[HSE06 + spin-orbit coupling] orthorhombic ordered Ga0.5Al0.5N (#26), electron transport: thermopower S with 1e+18 carriers/cm³ at 300 K = -322 uV/K, thermopower S with 1e+19 carriers/cm³ at 300 K = -143 uV/K, thermopower S with 1e+20 carriers/cm³ at 300 K = -38 uV/K
[HSE06 + spin-orbit coupling] orthorhombic ordered Ga0.5Al0.5PS4 (#16), electron transport: thermopower S with 1e+18 carriers/cm³ at 300 K = -690 uV/K, thermopower S with 1e+19 carriers/cm³ at 300 K = -492 uV/K, thermopower S with 1e+20 carriers/cm³ at 300 K = -294 uV/K, thermopower S with 1e+21 carriers/cm³ at 300 K = -103 uV/K
[HSE06 + spin-orbit coupling] Ga3AlN4 (P-43m), electrons: thermopower S with 1e+18 carriers/cm³ at 300 K = -309 uV/K, thermopower S with 1e+19 carriers/cm³ at 300 K = -132 uV/K, thermopower S with 1e+20 carriers/cm³ at 300 K = -35 uV/K
[HSE06 + spin-orbit coupling] trigonal YRhTeO6 (#163), holes (remark: The holes are so heavy that they may hop rather than move in bands, which the calculation assumes): thermopower S with 1e+18 carriers/cm³ at 300 K = 816 uV/K, thermopower S with 1e+19 carriers/cm³ at 300 K = 617 uV/K, thermopower S with 1e+20 carriers/cm³ at 300 K = 419 uV/K, thermopower S with 1e+21 carriers/cm³ at 300 K = 220 uV/K
[HSE06 + spin-orbit coupling] Bi4Te3Se3 (R3m), holes: thermopower S with 1e+18 carriers/cm³ at 300 K = 288 uV/K, thermopower S with 1e+19 carriers/cm³ at 300 K = 259 uV/K, thermopower S with 1e+20 carriers/cm³ at 300 K = 104 uV/K
[r2SCAN + spin-orbit coupling] rock-salt InN (Fm-3m), holes (remark: The undoped crystal's own electrons and holes change the coefficient by 10 μV/K or more up to 10¹⁹ per cm³ at 600 K and up to 10²⁰ at 900 K, and the second set's often at heavier doping and lower temperature too. Those values, of which some even have their sign reversed, hang on the gap, and on giving electrons and holes the same relaxation time. r2SCAN usually makes a gap too narrow. HSE06 gives these bands a gap of 0.96 eV): thermopower S with 1e+18 carriers/cm³ at 300 K = 772 uV/K, thermopower S with 1e+19 carriers/cm³ at 300 K = 575 uV/K, thermopower S with 1e+20 carriers/cm³ at 300 K = 376 uV/K, thermopower S with 1e+21 carriers/cm³ at 300 K = 179 uV/K
[HSE06 + spin-orbit coupling] monoclinic Sr2GaGeN (#11), electron transport: thermopower S with 1e+18 carriers/cm³ at 300 K = -533 uV/K, thermopower S with 1e+19 carriers/cm³ at 300 K = -336 uV/K, thermopower S with 1e+20 carriers/cm³ at 300 K = -148 uV/K, thermopower S with 1e+21 carriers/cm³ at 300 K = -37 uV/K
[HSE06 + spin-orbit coupling] monoclinic Sc2GeTe4 (#12), holes: thermopower S with 1e+18 carriers/cm³ at 300 K = 445 uV/K, thermopower S with 1e+19 carriers/cm³ at 300 K = 255 uV/K, thermopower S with 1e+20 carriers/cm³ at 300 K = 106 uV/K, thermopower S with 1e+21 carriers/cm³ at 300 K = 40 uV/K
[r2SCAN + spin-orbit coupling] zincblende mercury(II) sulfide, electron transport (remark: The undoped crystal's own electrons and holes change the coefficient by 10 μV/K or more up to 10¹⁸ per cm³ at 300 K, up to 10¹⁹ at 600 K and up to 10¹⁹ at 900 K, and the second set's often at heavier doping and lower temperature too. Those values hang on the gap, and on giving electrons and holes the same relaxation time. r2SCAN usually makes a gap too narrow. HSE06 gives these bands a gap of 0.37 eV): thermopower S with 1e+18 carriers/cm³ at 300 K = -86 uV/K, thermopower S with 1e+19 carriers/cm³ at 300 K = -51 uV/K
[r2SCAN + spin-orbit coupling] cubic digold sulfide (#224), holes: thermopower S with 1e+18 carriers/cm³ at 300 K = 415 uV/K, thermopower S with 1e+19 carriers/cm³ at 300 K = 227 uV/K, thermopower S with 1e+20 carriers/cm³ at 300 K = 95 uV/K, thermopower S with 1e+21 carriers/cm³ at 300 K = 46 uV/K
[HSE06 + spin-orbit coupling] monoclinic magnesium titanium tantalum nitride (Mg2TiTa2N6) (#12), holes: thermopower S with 1e+18 carriers/cm³ at 300 K = 467 uV/K, thermopower S with 1e+19 carriers/cm³ at 300 K = 276 uV/K, thermopower S with 1e+20 carriers/cm³ at 300 K = 129 uV/K, thermopower S with 1e+21 carriers/cm³ at 300 K = 68 uV/K
[HSE06 + spin-orbit coupling] orthorhombic potassium sodium gallium phosphide (K2NaGaP2) (#72), electron transport: thermopower S with 1e+18 carriers/cm³ at 300 K = -515 uV/K, thermopower S with 1e+19 carriers/cm³ at 300 K = -320 uV/K, thermopower S with 1e+20 carriers/cm³ at 300 K = -147 uV/K, thermopower S with 1e+21 carriers/cm³ at 300 K = -79 uV/K
[r2SCAN + spin-orbit coupling] α-hafnium nitride bromide, electron transport: thermopower S with 1e+18 carriers/cm³ at 300 K = -495 uV/K, thermopower S with 1e+19 carriers/cm³ at 300 K = -297 uV/K, thermopower S with 1e+20 carriers/cm³ at 300 K = -105 uV/K, thermopower S with 1e+21 carriers/cm³ at 300 K = -12 uV/K
[r2SCAN + spin-orbit coupling] triclinic C6H4CuN5 (#2), holes (remark: The holes are so heavy that they may hop rather than move in bands, which the calculation assumes): thermopower S with 1e+18 carriers/cm³ at 300 K = 733 uV/K, thermopower S with 1e+19 carriers/cm³ at 300 K = 534 uV/K, thermopower S with 1e+20 carriers/cm³ at 300 K = 336 uV/K, thermopower S with 1e+21 carriers/cm³ at 300 K = 136 uV/K
[HSE06 + spin-orbit coupling] orthorhombic barium yttrium oxide (#62), electron transport: thermopower S with 1e+18 carriers/cm³ at 300 K = -449 uV/K, thermopower S with 1e+19 carriers/cm³ at 300 K = -255 uV/K, thermopower S with 1e+20 carriers/cm³ at 300 K = -95 uV/K
[r2SCAN + spin-orbit coupling] tetragonal AgCuHgSiS4 (#82), electron transport (remark: The undoped crystal's own electrons and holes change the coefficient by 10 μV/K or more up to 10¹⁸ per cm³ at 900 K, and the second set's often at heavier doping and lower temperature too. Those values hang on the gap, and on giving electrons and holes the same relaxation time. r2SCAN usually makes a gap too narrow. HSE06 gives these bands a gap of 1.45 eV): thermopower S with 1e+18 carriers/cm³ at 300 K = -278 uV/K, thermopower S with 1e+19 carriers/cm³ at 300 K = -113 uV/K, thermopower S with 1e+20 carriers/cm³ at 300 K = -39 uV/K
[r2SCAN + spin-orbit coupling] orthorhombic bismuth oxysulphide (#58), holes (remark: The undoped crystal's own electrons and holes change the coefficient by 10 μV/K or more up to 10¹⁸ per cm³ at 900 K, and the second set's often at heavier doping and lower temperature too. Those values hang on the gap, and on giving electrons and holes the same relaxation time. r2SCAN usually makes a gap too narrow. HSE06 gives these bands a gap of 1.25 eV): thermopower S with 1e+18 carriers/cm³ at 300 K = 600 uV/K, thermopower S with 1e+19 carriers/cm³ at 300 K = 402 uV/K, thermopower S with 1e+20 carriers/cm³ at 300 K = 209 uV/K, thermopower S with 1e+21 carriers/cm³ at 300 K = 111 uV/K
[r2SCAN + spin-orbit coupling] tetragonal ordered Hg0.25Cd0.75Te (#115), electron transport (remark: The undoped crystal's own electrons and holes change the coefficient by 10 μV/K or more up to 10¹⁸ per cm³ at 900 K, and the second set's often at heavier doping and lower temperature too. Those values hang on the gap, and on giving electrons and holes the same relaxation time. r2SCAN usually makes a gap too narrow. HSE06 gives these bands a gap of 0.84 eV): thermopower S with 1e+18 carriers/cm³ at 300 K = -149 uV/K, thermopower S with 1e+19 carriers/cm³ at 300 K = -49 uV/K
[r2SCAN + spin-orbit coupling] orthorhombic strontium diazide (#70), holes (remark: The holes are so heavy that they may hop rather than move in bands, which the calculation assumes): thermopower S with 1e+18 carriers/cm³ at 300 K = 788 uV/K, thermopower S with 1e+19 carriers/cm³ at 300 K = 590 uV/K, thermopower S with 1e+20 carriers/cm³ at 300 K = 391 uV/K, thermopower S with 1e+21 carriers/cm³ at 300 K = 192 uV/K
[r2SCAN + spin-orbit coupling] MgHgSn2As4 (I-4), electrons (remark: The undoped crystal's own electrons and holes change the coefficient by 10 μV/K or more up to 10¹⁸ per cm³ at 600 K and up to 10¹⁸ at 900 K, and the second set's often at heavier doping and lower temperature too. Those values hang on the gap, and on giving electrons and holes the same relaxation time. r2SCAN usually makes a gap too narrow. HSE06 gives these bands a gap of 0.41 eV): thermopower S with 1e+18 carriers/cm³ at 300 K = -81 uV/K, thermopower S with 1e+19 carriers/cm³ at 300 K = -36 uV/K
[r2SCAN + spin-orbit coupling] PrP5 (P21/m), electrons (remark: The undoped crystal's own electrons and holes change the coefficient by 10 μV/K or more up to 10¹⁸ per cm³ at 300 K, up to 10¹⁹ at 600 K and up to 10²⁰ at 900 K, and the second set's often at heavier doping and lower temperature too. Those values hang on the gap, and on giving electrons and holes the same relaxation time. r2SCAN usually makes a gap too narrow. In the DFT code and without spin-orbit coupling, HSE06 gives these bands a gap of 0.53 eV): thermopower S with 1e+18 carriers/cm³ at 300 K = -202 uV/K, thermopower S with 1e+19 carriers/cm³ at 300 K = -220 uV/K, thermopower S with 1e+20 carriers/cm³ at 300 K = -70 uV/K
[HSE06 + spin-orbit coupling] orthorhombic strontium copper oxide (Sr2Cu2O5) (#55), electron transport: thermopower S with 1e+18 carriers/cm³ at 300 K = -400 uV/K, thermopower S with 1e+19 carriers/cm³ at 300 K = -221 uV/K, thermopower S with 1e+20 carriers/cm³ at 300 K = -104 uV/K, thermopower S with 1e+21 carriers/cm³ at 300 K = -38 uV/K
[HSE06 + spin-orbit coupling] PdPtS2 (Pmmm), holes: thermopower S with 1e+18 carriers/cm³ at 300 K = 511 uV/K, thermopower S with 1e+19 carriers/cm³ at 300 K = 321 uV/K, thermopower S with 1e+20 carriers/cm³ at 300 K = 170 uV/K, thermopower S with 1e+21 carriers/cm³ at 300 K = 74 uV/K
[r2SCAN + spin-orbit coupling] rhombohedral Lu2CCl2 (#166), electron transport (remark: The undoped crystal's own electrons and holes change the coefficient by 10 μV/K or more up to 10¹⁸ per cm³ at 900 K, and the second set's often at heavier doping and lower temperature too. Those values hang on the gap, and on giving electrons and holes the same relaxation time. r2SCAN usually makes a gap too narrow. HSE06 gives these bands a gap of 1.68 eV): thermopower S with 1e+18 carriers/cm³ at 300 K = -604 uV/K, thermopower S with 1e+19 carriers/cm³ at 300 K = -406 uV/K, thermopower S with 1e+20 carriers/cm³ at 300 K = -209 uV/K, thermopower S with 1e+21 carriers/cm³ at 300 K = -44 uV/K
[r2SCAN + spin-orbit coupling] rhombohedral Sr2Mg(BO3)2 (#166), electron transport: thermopower S with 1e+18 carriers/cm³ at 300 K = -415 uV/K, thermopower S with 1e+19 carriers/cm³ at 300 K = -224 uV/K, thermopower S with 1e+20 carriers/cm³ at 300 K = -75 uV/K
[r2SCAN + spin-orbit coupling] Cu2WO4 (P-1), electrons (remark: The undoped crystal's own electrons and holes change the coefficient by 10 μV/K or more up to 10¹⁸ per cm³ at 900 K, and the second set's often at heavier doping and lower temperature too. Those values hang on the gap, and on giving electrons and holes the same relaxation time. r2SCAN usually makes a gap too narrow. HSE06 gives these bands a gap of 2.29 eV): thermopower S with 1e+18 carriers/cm³ at 300 K = -698 uV/K, thermopower S with 1e+19 carriers/cm³ at 300 K = -500 uV/K, thermopower S with 1e+20 carriers/cm³ at 300 K = -304 uV/K, thermopower S with 1e+21 carriers/cm³ at 300 K = -127 uV/K
[HSE06 + spin-orbit coupling] cubic cesium hexaiodohafnate (#225), holes: thermopower S with 1e+18 carriers/cm³ at 300 K = 600 uV/K, thermopower S with 1e+19 carriers/cm³ at 300 K = 403 uV/K, thermopower S with 1e+20 carriers/cm³ at 300 K = 219 uV/K, thermopower S with 1e+21 carriers/cm³ at 300 K = 92 uV/K
[HSE06 + spin-orbit coupling] Ba2GeSe2S2 (P21/m), electrons: thermopower S with 1e+18 carriers/cm³ at 300 K = -442 uV/K, thermopower S with 1e+19 carriers/cm³ at 300 K = -252 uV/K, thermopower S with 1e+20 carriers/cm³ at 300 K = -106 uV/K, thermopower S with 1e+21 carriers/cm³ at 300 K = -36 uV/K
[HSE06 + spin-orbit coupling] hexagonal La2Si3O9 (#176), electron transport: thermopower S with 1e+18 carriers/cm³ at 300 K = -505 uV/K, thermopower S with 1e+19 carriers/cm³ at 300 K = -309 uV/K, thermopower S with 1e+20 carriers/cm³ at 300 K = -137 uV/K, thermopower S with 1e+21 carriers/cm³ at 300 K = -57 uV/K
[r2SCAN + spin-orbit coupling] Mg2Te3O8 (C2/c), holes: thermopower S with 1e+18 carriers/cm³ at 300 K = 658 uV/K, thermopower S with 1e+19 carriers/cm³ at 300 K = 460 uV/K, thermopower S with 1e+20 carriers/cm³ at 300 K = 266 uV/K, thermopower S with 1e+21 carriers/cm³ at 300 K = 91 uV/K
[HSE06] rhombohedral sodium holmium selenide (NaHoSe2) (#166), holes: thermopower S with 1e+18 carriers/cm³ at 300 K = 531 uV/K, thermopower S with 1e+19 carriers/cm³ at 300 K = 335 uV/K, thermopower S with 1e+20 carriers/cm³ at 300 K = 159 uV/K, thermopower S with 1e+21 carriers/cm³ at 300 K = 69 uV/K
[HSE06 + spin-orbit coupling] orthorhombic LaGaOSe2 (#29), electron transport: thermopower S with 1e+18 carriers/cm³ at 300 K = -505 uV/K, thermopower S with 1e+19 carriers/cm³ at 300 K = -309 uV/K, thermopower S with 1e+20 carriers/cm³ at 300 K = -131 uV/K